Simulation summary

DFT-HSE06 run on BaSr2F8 (Immm) finished: sizes of the largest moments within atomic spheres (F) = 0.48 μB
DFT-HSE06 run on VCl2F (C2/m) finished: sizes of the largest moments within atomic spheres (V) = 1.51 μB
DFT-HSE06 run on MoICl3 (Cc) finished: sizes of the largest moments within atomic spheres (Mo) = 1.70 μB, sizes of the largest moments within atomic spheres (I) = 0.30 μB
DFT-HSE06 run on monoclinic Ba4Ir3O12Sr (C2/m) finished: sizes of the largest moments within atomic spheres (Ir) = 0.93 μB, sizes of the largest moments within atomic spheres (O) = 0.22 μB